Within RPA, on RPBE's structures, the (001) surface of YHfSn (P4/nmm) is found to have a RPA adsorption energy of CO of -0.54 eV.
The (001) face of Ag$_3$MgAu$_6$Al$_2$O$_6$ (#8) (sites: 2) was studied in RPA, on RPBE's structures, where its RPA adsorption energy of CO equals -1.24 eV.